Computed values

compound  symmetry  system  theory  remark  result
Al6CrTi  P4/mmm  -  r²SCAN  -  shear modulus G 80.0 GPa; elastic modulus 193 GPa; Poisson's ratio ν 0.21; mass per unit volume 3.57 g cm⁻³; bulk modulus B 110 GPa; universal anisotropy index (5G_V/G_R + K_V/K_R − 6) 0.08
LiCaMgSiN3  C2/m  (110) surface, ending in N over LiCa  r²SCAN  -  change in distance of the outermost N atoms from the slab midplane on relaxation -0.12 angstrom
TlCo2O4  P2/m  -  HSE  -  computed lowest direct bandgap 1.40 eV; computed band gap including spin-orbit coupling 1.09 eV
Ni2ZnGe3  Pn-3m  (211) surface, no spin  r²SCAN  -  workfunction 4.70 eV
YAl3N4  Pmm2  -  HSE  -  computed bandgap 3.10 eV
Ga6CuCo5  P2/m  -  r²SCAN  -  shortest Co–Ga distance 2.45 angstrom; shortest Cu–Ga distance 2.52 angstrom
ZnBeGe2As4  I-4  (100) surface plane, 8.3 Å thick  HISS  -  E_vac − E_CBM 4.41 eV
GaZn2Pd4Ti  P4/mmm  -  r²SCAN  -  (ρλ)_max (worst transport axis) 21.9 ×10⁻¹⁶ Ω m²
AlSi2C2N  P3m1  -  r²SCAN  -  net spin moment 0.00 Bohr magnetons per atom
TaCsTe3  P63mc  -  HSEsol  -  computed bandgap 0.00 eV
SnPb3S4  R-3m  at 2 gigapascals  r²SCAN  -  lowest zone-centre optic mode frequency (negative when imaginary) 27.92 cm⁻¹
GaTeF  Pnnm  -  r2SCAN+rVV10  -  first moment of the normalized gallium partial phonon density of states 183 cm⁻¹; first moment of the normalized tellurium partial phonon density of states 116 cm⁻¹; first moment of the normalized fluorine partial phonon density of states 249 cm⁻¹
HfPd  Cmcm  -  r2SCAN+rVV10  -  electronic density of states near the Fermi level (within about 0.2 eV) 0.568 states/eV per atom; average Fermi velocity 3.402 10⁵ m/s
Ga40O60 glass  -  gold-on-gallium substitution (Au_{Ga}), site average  HSE  this method failed its lab check; a learned potential made the glass  effective electron–electron correlation energy U (charge state -1) 0.05 eV
BiHSe2O6  Cmc21  -  r2SCAN+rVV10 shifted to the HSE06 gap  -  energy at which direct absorption first reaches 1 per micrometre 5.25 eV; computed onset energy in excess of the band gap E_g 0.17 eV; energy at which direct absorption first reaches 10 per micrometre 5.52 eV; direct-transition absorption coefficient α(589 nm) 0.00 per μm; ideal PCE at 0.5 μm absorber thickness (direct transitions only) 0.0 %
ScHfNiCu  F-43m  -  r²SCAN  -  volume 16.2 A^3/atom
CrScK2Se4  P2/m  -  r2SCAN+rVV10  -  electric field gradient V_zz at Sc 0.70 ×10²¹ V/m²; η of the EFG at Sc 0.96; absolute value of the nuclear quadrupole coupling constant of scandium 3.70 MHz; highest zero-field quadrupole resonance frequency of the Sc nuclei 0.715 MHz; electric field gradient V_zz at Cr 0.57 ×10²¹ V/m²; η of the EFG at Cr 0.20
β-Mo2N(001)/orthorhombic SrZrO3(010) interface  -  -  r2SCAN+rVV10  -  minimum interfacial distance 2.14 angstrom; interfacial dipole 0.94 eV
kesterite-type SnZnCu2Se4  -  antisite tin on the zinc sublattice (Sn_{Zn})  r2SCAN with HSE06 band edges  further charges may be stable  double donor level (2+/1+) above E_v 0.52 eV; double donor level (2+/1+) below E_c 0.26 eV
RhNiMn6  P4/mmm  -  r²SCAN  -  intraband plasma frequency 3.41 eV; Fermi velocity v_F (rms) 3.48 ×10⁵ m/s; ρ_0 × λ 16.4 ×10⁻¹⁶ Ω m²; minimum plasma energy ħω_p 3.18 eV; max. plasma freq. 3.84 eV; ρλ along the most favorable axis 14.0 ×10⁻¹⁶ Ω m²
ε-Al8Fe5  -  -  r²SCAN  -  phonon free energy at 50 K 47 meV atom⁻¹; phonon free energy at 100 K 45 meV atom⁻¹; phonon free energy at 200 K 33 meV atom⁻¹; phonon free energy at 298 K 13 meV atom⁻¹; phonon free energy at 600 K -91 meV atom⁻¹; phonon free energy at 1000 K -287 meV atom⁻¹
C10H4N2S4  P21/c  -  r2SCAN+rVV10  -  energy above the convex hull 367 meV atom⁻¹; cohesion energy 5.16 eV atom⁻¹; mass per unit volume 1.73 g cm⁻³
C12H12CdN4O5S  P-1  -  r2SCAN+rVV10  -  ratio of bulk to shear moduli (K/G) 3.27; speed of sound (longitudinal) 3.37 km s⁻¹; S-wave velocity V_S 1.57 km s⁻¹; mean sound velocity v_m 1.77 km s⁻¹; Debye temperature (Θ_D) 239 K; minimum lattice thermal conductivity κ_min 0.75 W/(m K)
SnNpKBr6  P-31c  -  r2SCAN+U  -  μ_Np 3.78 μ_B